Computed values

NaTi2O4 (Imma) | DFT (r2SCAN) | formation enthalpy: -2.9 eV/atom
Ruddlesden–Popper Sr₃V₂O₇ (I4/mmm, tetragonal) | r2SCAN+U+rVV10 | formation enthalpy: -3.0 eV/atom
Ti₂CoGa₈ (P4/mmm, tetragonal) | DFT (r2SCAN) | formation enthalpy: -0.3 eV/atom
Cs₂GeI₂Cl₂ (Fmm2, orthorhombic) | r2SCAN+rVV10 | formation enthalpy: -1.5 eV/atom
HoScB₄ (P6/mmm, hexagonal) | DFT (r2SCAN) | formation enthalpy: -0.8 eV/atom
NaLiAu (Imma, orthorhombic) | DFT (r2SCAN) | formation enthalpy: -0.4 eV/atom
ScIr2In (P4/mmm) | DFT (PBEsol) | formation enthalpy: -0.6 eV/atom
Ba₅O₄S (C2/m, monoclinic) | rev-vdW-DF2 | formation enthalpy: -2.6 eV/atom
LiCaSi2 (Pnma) | DFT (PBE) | formation enthalpy: -0.4 eV/atom
Fe₂Se₃S (Pm, monoclinic) | r2SCAN+rVV10 | formation enthalpy: -0.4 eV/atom
LiSc₂Ru (Fm-3m, cubic) | DFT (r2SCAN) | formation enthalpy: -0.3 eV/atom
CsLaHf2S6 (C2/m) | DFT (r2SCAN) | formation enthalpy: -2.0 eV/atom